Simulation summary

| Crystal | Symmetry | System | Functional | Remark | Result | observed |
|---|---|---|---|---|---|---|
| Sr2ZnSbS5 | Cmc2_1 | - | DFT-r2SCAN | - | energy above hull (E_hull) 84 meV per atom; E_coh per atom 3.83 eV/atom; density of states at the Fermi energy 0.36 per eV per atom; bare Sommerfeld coefficient 7.74 mJ/(mol K²); volumetric mass density 4.09 g cm⁻³; spin-orbit-corrected formation energy per atom -1.337 eV/atom | - |
| ScRhPdSn | F-43m | - | DFT-r2SCAN | - | energy above hull (E_hull) 44 meV per atom; E_coh per atom 5.08 eV/atom; density of states at the Fermi energy 0.58 per eV per atom; bare Sommerfeld coefficient 5.44 mJ/(mol K²); volumetric mass density 9.13 g cm⁻³; spin-orbit-corrected formation energy per atom -0.866 eV/atom | - |
| glassy Ta-Si-O (cation ratio Ta:Si = 90:10) | - | - | r2SCAN+rVV10 | a learned potential made the glass | vibrational entropy at 300 K 2.39 k_B per atom; zero point energy EZP 74.7 meV per atom | - |
| Rb2TeSe4 | C2/m | - | r2SCAN+rVV10, harmonic, at constant volume | - | molar heat capacity at constant volume at 298 K (harmonic, r²SCAN) 170.1 J/(mol K) | - |
| Hf4GaSb | P4/mcc | - | DFT-r2SCAN | - | energy above hull (E_hull) 73 meV per atom; E_coh per atom 5.61 eV/atom; density of states at the Fermi energy 0.39 per eV per atom; bare Sommerfeld coefficient 5.52 mJ/(mol K²); volumetric mass density 12.08 g cm⁻³; spin-orbit-corrected formation energy per atom -0.471 eV/atom | - |
| infinite-layer SrCuO2 | P4/mmm | - | PBEsol+DMFT | - | γ 2.812 mJ/(mol K²) | - |
| fcc Al | - | - | PET-OMAD-S (machine-learned potential) | - | linear CTE α_avg (300 K) 17.53 ppm/°C; mean Gruneisen parameter ⟨γ⟩ (300 K) 1.836; constant-pressure heat capacity (Cp) at room temperature 23.42 J/(mol K); 298.15 K entropy 26.50 J/(mol K) | linear thermal expansion coefficient = 23.9 10⁻⁶/K (face-centered cubic), Grüneisen parameter = 2.16 (ambient density, from static thermodynamic data), heat capacity = 24.3 J/(mol K) (300 K), standard entropy = 28.3 J/(mol K) (298.15 K) |
| RuCoCuAl | P4mm | +2.25% shear strain between [001] and [110] | PBEsol+DMFT | - | γ 19.128 mJ/(mol K²) | - |
| Mn6NiGaN2 | Fm-3m | - | DFT-r2SCAN | - | energy above hull (E_hull) 23 meV per atom; E_coh per atom 4.04 eV/atom; density of states at the Fermi energy 0.28 per eV per atom; bare Sommerfeld coefficient 6.7 mJ/(mol K²); volumetric mass density 6.67 g cm⁻³ | - |
| HfPdPtAu | F222 | - | PBEsol+DMFT | - | γ 2.768 mJ/(mol K²) | - |
| BaSeO4 | I4_1/a | - | DFT-r2SCAN | - | vib. entropy (50 K) 19.8 J/(mol K); vib. entropy (100 K) 54.0 J/(mol K); vib. entropy (200 K) 109.8 J/(mol K); vib. entropy (298 K) 151.2 J/(mol K); vib. entropy (600 K) 239.4 J/(mol K); vib. entropy (1000 K) 311.4 J/(mol K) | BaSeO4 (Pnma): standard entropy = 42 cal/(mol K) (298 K) |
| TiVGaN | P6_3mc | double counting: fixed, bands: r2scan, kelvin: 600 | r2SCAN+DMFT at 600 K with a fixed double counting | - | magnetic-ion contribution to the states at the poorer edge of the DMFT gap (0 if there is no gap or a wide band sets it) 0.00 %; electronic heat capacity coefficient by DMFT 6.68 mJ/(mol K²) | - |
| melt-quenched amorphous Ni-Zn (43 at.% Zn, balance Ni) | - | - | DFT-r2SCAN | a learned potential made the glass; some cells are partly ordered | vibrational entropy at 300 K 3.98 k_B per atom; zero point energy EZP 32.3 meV per atom | - |
| Cr5Ir | P4/mmm | -3% biaxial strain in the (100) plane, other dimensions held | PBEsol+DMFT | - | γ 23.466 mJ/(mol K²) | - |
| Sc4Ir2Rh | R-3m | - | PBEsol+DMFT | - | γ 10.234 mJ/(mol K²) | - |
| PbAg2S2 | P-3m1 | - | DFT-r2SCAN | - | 298.15 K entropy 233.30 J/(mol K) | - |
| Sr4N2Se | Cmcm | - | DFT-r2SCAN | - | vib. entropy (50 K) 30.1 J/(mol K); vib. entropy (100 K) 88.9 J/(mol K); vib. entropy (200 K) 180.6 J/(mol K); vib. entropy (298 K) 243.6 J/(mol K); vib. entropy (600 K) 361.2 J/(mol K); vib. entropy (1000 K) 449.4 J/(mol K) | - |
| Ca5V3O13 | P6_3/m | - | harmonic phonons (r2SCAN, with PBEsol+U's Born charges) | - | edge wavenumber ratio ν_high/ν_low for the first gap in the r2SCAN lattice vibration spectrum (1 in the absence of a gap) 1.06; zero-point energy (r2SCAN) 67.5 meV per atom; phonon entropy at 298 K calculated with r2SCAN 445 J/(mol K); molar heat capacity at constant volume at 298 K (harmonic, r²SCAN) 399 J/(mol K) | - |
| Mo2CuGa5 | Cmmm | - | DFT-r2SCAN | - | energy above hull (E_hull) 72 meV per atom; E_coh per atom 3.79 eV/atom; density of states at the Fermi energy 0.09 per eV per atom; bare Sommerfeld coefficient 1.76 mJ/(mol K²); volumetric mass density 8.67 g cm⁻³ | - |
| LaFeCN | P4/nmm | - | DFT-r2SCAN | - | energy above hull (E_hull) 213 meV per atom; E_coh per atom 5.80 eV/atom; density of states at the Fermi energy 0.24 per eV per atom; bare Sommerfeld coefficient 2.24 mJ/(mol K²); volumetric mass density 7.22 g cm⁻³ | - |
| NbRh3Ga2 | P4/mmm | - | DFT-r2SCAN | - | energy above hull (E_hull) 13 meV per atom; E_coh per atom 5.43 eV/atom; density of states at the Fermi energy 0.32 per eV per atom; bare Sommerfeld coefficient 4.56 mJ/(mol K²); volumetric mass density 10.54 g cm⁻³ | - |
| Mg2AgInS4 | Cm | - | PET-OMAD-S (machine-learned potential) | - | min. optical phonon freq. at Γ (imag. as negative) 33.09 1/cm; linear CTE α_avg (300 K) 0.962 ppm/°C; mean Gruneisen parameter ⟨γ⟩ (300 K) 0.095; constant-pressure heat capacity (Cp) at room temperature 180.80 J/(mol K); 298.15 K entropy 261.76 J/(mol K) | - |
| ScNbO4 | C2/m | - | DFT-PBEsol | - | min. optical phonon freq. at Γ (imag. as negative) 81.68 1/cm; orientationally averaged electronic relative permittivity εr,∞ 4.678; linear CTE α_avg (300 K) 2.110 ppm/°C; mean Gruneisen parameter ⟨γ⟩ (300 K) 0.452; constant-pressure heat capacity (Cp) at room temperature 113.40 J/(mol K); 298.15 K entropy 110.88 J/(mol K) | - |
| K3B6O10Br | R3m | - | DFT-r2SCAN | - | isochoric heat capacity CV at T = 50 K 66 J/(mol K); isochoric heat capacity CV at T = 100 K 134 J/(mol K); isochoric heat capacity CV at T = 200 K 222 J/(mol K); isochoric heat capacity CV at T = 298 K 290 J/(mol K); isochoric heat capacity CV at T = 600 K 408 J/(mol K); isochoric heat capacity CV at T = 1000 K 460 J/(mol K) | - |